Calculated properties

DFT-r2SCAN gives ZrPd2Cu (Pmmn, No. 59) a unit-cell volume of 124.3 Å³ and a number of atoms in the cell of 8. DFT-r2SCAN predicts that zirconium orthosilicate (P4/mmm, No. 123) has a unit-cell volume (Z = 1) of 56.97 Å³. DFT-r2SCAN predicts that YCo4Ga (F-43m, No. 216) has a unit-cell volume of 336.0 Å³ and a number of formula units Z of 4. WC predicts that CuRh3Al4 (Pmmm) has a unit-cell volume of 106.3 Å³, a number of atoms in the cell of 8 and a volume per atom of 13.29 Å³.